{"compound": "Cs₂Al₂Sb₂O₇", "space_group": "P-3m1", "method": "r2SCAN meta-GGA", "average QTAIM atomic volume of Cs [Å^3]": 33.4, "average QTAIM atomic volume of Al [Å^3]": 3.6, "average QTAIM atomic volume of Sb [Å^3]": 26.0, "average QTAIM atomic volume of O [Å^3]": 17.9}
{"compound": "a-Hf₀.₅₆Y₀.₄₄O₁.₇₈", "method": "r2SCAN+rVV10", "remark": "a learned potential made the glass", "mass density (ρ) [g/cm³]": 7.691, "Young's modulus [GPa]": 130.186, "average cation coordination": 6.450, "average nearest-neighbor bond length [Å]": 2.195, "formation energy per atom [eV per atom]": -3.801}
{"compound": "I4/mmm La2BiO2(103) on Fm-3m Rb2S(111)", "method": "r2SCAN+rVV10", "shortest distance across the interface [Å]": 2.69, "potential step due to the interface dipole [eV]": 2.56}
{"compound": "Nb3Co8Al", "space_group": "R3m", "method": "r2SCAN meta-GGA", "saturation magnetic polarisation Js [T]": 0.99, "spin polarization at the Fermi level [%]": -40}
{"compound": "Lu₃Sb₂Te₃", "space_group": "I4/mmm", "method": "r2SCAN+rVV10", "bulk modulus K [GPa]": 62}
{"compound": "rhombohedral MoS₂(0001) on top of scheelite-type SrZnF₄(101)", "method": "r2SCAN+rVV10 with HSE06 band edges", "VBO (film relative to the substrate) [eV]": 3.36, "CBO (film relative to the substrate) [eV]": -2.88}
{"compound": "P42/nmc HfO2(001) on Pm-3m Mg3NF3(100)", "method": "r2SCAN+rVV10", "interfacial work of separation [J m⁻²]": 1.02, "shortest distance across the interface [Å]": 2.00, "potential step due to the interface dipole [eV]": 0.77}
{"compound": "CuMg₂GaS₄", "space_group": "I-42m", "system": "Li(Mg) defect", "method": "r2SCAN with HSE06 band edges", "remark": "further charges may be stable", "emission bandwidth at room temperature for electron capture by a center of charge 0 [eV]": 0.27}
{"compound": "Ba₃SrN₂F₂", "space_group": "Cm", "system": "neutral Va(Ba) defect, 2a position, fractional coordinates 0, 0, 0, barium-rich environment", "method": "r2SCAN meta-GGA", "energy of formation with atoms fixed at their unrelaxed positions [eV]": 4.32, "net magnetic moment change Δμ [μB]": 0.0}
{"compound": "In₄AlP₄Sb (100)", "space_group": "I-4m2", "system": "thickness t = 4.2 Å", "method": "HSEsol+SOC", "remark": "doubtful: this k-mesh is coarse for a metal", "surface electron affinity χ [eV]": 3.45}
{"compound": "Ca₅Sb₃O", "space_group": "I4/mcm", "method": "r2SCAN+rVV10", "wavelength of the dip in reflectivity [nm]": 540, "reflectivity at the dip [%]": 24}
{"compound": "Y₃RhPd₂", "space_group": "Cmmm", "method": "r2SCAN meta-GGA", "average QTAIM atomic volume of Y [Å^3]": 15.2, "average QTAIM atomic volume of Rh [Å^3]": 26.9, "average QTAIM atomic volume of Pd [Å^3]": 26.5}
{"compound": "Pr5NiPb3", "space_group": "P63/mcm", "method": "r2SCAN meta-GGA", "calculated density [g/cm³]": 8.31}
{"compound": "TiRuW₂N₄", "space_group": "Amm2", "method": "DFT (PBEsol)", "remark": "without LO-TO splitting", "highest optical phonon frequency at Γ [cm-1]": 671}
{"compound": "BaFeRuAs₂", "space_group": "I-4m2", "method": "r2SCAN meta-GGA", "modulus of rigidity (G) [GPa]": 33.8, "Young's modulus [GPa]": 88.1, "Poisson ratio": 0.30, "calculated density [g/cm³]": 6.97, "bulk modulus [GPa]": 74.6, "universal anisotropy index A^U": 0.52}
{"compound": "Cs6BiSbTe6", "space_group": "R3m", "method": "HSE06 hybrid DFT", "remark": "doubtful: it includes the strain energy of another functional's geometry", "formation energy [eV per atom]": -0.88}
{"compound": "BiScTe3", "space_group": "R3m", "method": "r2SCAN+rVV10 and r2SCAN", "remark": "signs depend on the cell's orientation", "piezoelectric matrix element e15 (stress-charge form) [C m⁻²]": -0.46, "piezoelectric matrix element e22 (stress-charge form) [C m⁻²]": -0.63, "piezoelectric matrix element e31 (stress-charge form) [C m⁻²]": -0.52, "piezoelectric matrix element e33 (stress-charge form) [C m⁻²]": -0.95}
{"compound": "SrMgIn₂Al", "space_group": "I-4m2", "method": "r2SCAN meta-GGA", "reflectivity at 450 nm [%]": 58, "reflectivity at 550 nm [%]": 59, "reflectivity at 633 nm [%]": 60, "reflectivity at 650 nm [%]": 59}
{"compound": "In₆WO₁₂", "space_group": "R-3", "system": "carriers: electrons", "method": "HSE06 hybrid DFT", "HSE06 minimum same-k energy spacing from the lowest conduction band to the next near the conduction band minimum (up to 5 eV) [eV]": 0.85}
{"compound": "AgBO2", "space_group": "I-42d", "method": "r2SCAN meta-GGA", "remark": "signs depend on the cell's orientation", "piezoelectric matrix element e14 (stress-charge form) [C m⁻²]": -0.12, "piezoelectric matrix element e36 (stress-charge form) [C m⁻²]": 0.15}
{"compound": "Ag₂BiSbSe₄", "space_group": "Imma", "system": "Bi(Ag) defect, site 4a: 0 0 0", "method": "HSE06 hybrid DFT", "remark": "further charges may be stable", "double donor level (+2/+1) above Ev [eV]": 0.66, "double donor level (+2/+1) below Ec [eV]": 0.00, "donor level (+1/0) above Ev [eV]": 0.66, "donor level (+1/0) below Ec [eV]": 0.00}
{"compound": "Ti₅W", "space_group": "P-1", "method": "HSE06 hybrid DFT", "V/N [Å3/atom]": 16.9}
{"compound": "Mg₃PdIn₃", "space_group": "P6₃/mmc", "method": "r2SCAN meta-GGA", "minimum magnesium–palladium bond distance d_min [Å]": 2.80, "minimum palladium–indium bond distance d_min [Å]": 2.83}
{"compound": "CoSc2TiO6", "space_group": "R3", "method": "r2SCAN+U", "stiffness coefficient c15 [GPa]": -1.6}